r²SCAN, with independent particles predicts that Nb4CN3 (space group Pm-3m) has an imaginary part of the film's refractive index at 248 nm of 1.80 and a film RI at 248 nm of 2.30.
r²SCAN+rVV10 with the gap of HSE06, with independent particles predicts that HgAg2GeTe2Se2 (space group C2) has an imaginary part of the film's refractive index at 248 nm of 1.67 and a film RI at 248 nm of 2.33.